First-principles data

With r²SCAN+U, we obtain for IrFe2O6 (space group P4_2/mnm, #136) a 3d orbital population per Fe atom (occupied states) of 5.6, a mean energy of the filled iron 3d states measured from the Fermi level of -6.10 eV, a 5d orbital population per Ir atom (occupied states) of 6.1, a mean energy of the filled iridium 5d states measured from the Fermi level of -4.83 eV, a 2p orbital population per O atom (occupied states) of 5.0 and a mean energy of the filled oxygen 2p states measured from the Fermi level of -3.72 eV.
With LDA, we obtain for a neutral zirconium interstitial (Zr(i)) in ordered Zr0.2Ti0.8S2 (space group P-3m1, #164) (45 atoms per supercell, pure elements as reference) (remark: doubtful: it includes the strain energy of another functional's geometry) a defect formation energy of -3.78 eV.
With r2SCAN, we obtain for AuPd4Y2Ge3 (space group P-4m2, #115) a reflectivity at 450 nm of 44 %, a reflectivity at 550 nm of 46 %, a reflectivity at 633 nm of 55 % and a reflectivity at 650 nm of 59 %.
With GLLB-SC, we obtain for a freestanding sheet of ScTeCl a calculated energy band gap of 2.05 eV.